trigonal SrGeTeO6(0001) covered by hexagonal MoSe2(0001)
functional: r2SCAN+rVV10 with HSE06 band edges
valence band discontinuity ΔEv (positive if higher in MoSe2): 0.562 eV
conduction band discontinuity ΔEc (positive if higher in MoSe2): -3.28 eV

Gd2W2O9 [P21/c, #14]
functional: r2SCAN
closest W–O contact distance: 1.79 angstrom
closest Gd–O contact distance: 2.30 angstrom

cubic NaCl(100)/cubic InP(100)
functional: r2SCAN+rVV10
work of separation: 0.282 J m⁻²
smallest cross-interface atomic separation: 2.82 angstrom
interfacial dipole shift: -0.504 eV

rocksalt CdO, (001) biaxial strain, ε = +1%
functional: LDA
theoretical VBM–CBM gap: 0.00 eV
expt.: unstrained CdO (Fm-3m): optical gap = 2.3 eV (direct)

Sc2Mg2Ti [I4/mmm]
functional: r2SCAN
elastic stiffness constant C11: 110 GPa
elastic stiffness constant C12: 1.8 GPa
elastic stiffness constant C13: 47.4 GPa
elastic stiffness constant C33: 68.6 GPa
elastic stiffness constant C44: 62.9 GPa
elastic stiffness constant C66: 17.2 GPa

Sn2Si5C [Pm, #6], neutral carbon-site vacancy (V_C), 32-atom supercell
functional: r2SCAN
mean outward displacement of first-shell atoms from the defect site: -0.125 angstrom
max. displacement of host atoms: 1.982 angstrom

Zr2AgAl3 [R-3m, #166]
functional: r2SCAN
unscreened free-carrier plasma energy ħω_p: 3.66 eV
smallest principal Drude plasma energy ħω_p: 3.57 eV
lowest plasmon energy: 16.25 eV
solar energy absorption of an opaque layer: 45 %
daylight transmission at 10 nm thickness: 25 %
hyperbolic window width: 0.00 eV

BaCu6Ge2S8 [Pbcm, #57]
functional: HSE06
theoretical minimum direct energy gap: 2.09 eV
theoretical band gap with SOC: 2.07 eV

Fe6OF11 [Amm2]
functional: r2SCAN+U
closest Fe–O contact distance: 1.93 angstrom
closest Fe–F contact distance: 1.98 angstrom

Tl3PmAc2Se6 [C2/m, #12]
functional: r2SCAN+rVV10
remark: 4f levels left out
formation energy relative to the convex hull: 25 meV atom⁻¹
density: 7.18 g/cm^3
ΔHf (incl. SOC): -1.578 eV atom⁻¹

ZnP4O11 [P21/c, #14]
functional: r2SCAN shifted to the HSE06 gap
refractive index n (λ → ∞): 1.57
high-frequency dielectric constant: 2.47
optical constant n at 589 nm: 1.58
long-wavelength birefringence: 0.034
birefringence at 589 nm: 0.035
constringence: 80

ScRu3Sn2 [P-3m1]
functional: r2SCAN
average volume of scandium atoms by Bader partitioning: 9.6 Å^3
average volume of ruthenium atoms by Bader partitioning: 18.6 Å^3
average volume of tin atoms by Bader partitioning: 16.0 Å^3

PbBrI [R-3m, #166], at p = 2 GPa
functional: SevenNet-0+D3(BJ) (machine-learned potential)
frequency of the lowest Γ-point optical mode (negative values denote imaginary frequencies): 21.40 1/cm

Cu3Mn3Te2O16 [Cm]
functional: HSE06
theoretical minimum direct energy gap: 0.44 eV

Tl2UZrO6 [Fm-3m, #225]
functional: r2SCAN
average net Bader charge per Tl atom: 0.76 e
average net Bader charge per U atom: 3.00 e
average net Bader charge per Zr atom: 2.69 e
average net Bader charge per O atom: -1.20 e

K2Au2Se3S [Amm2], on the lattice of Rb2Au2Se3S
functional: HSE06
theoretical VBM–CBM gap: 1.88 eV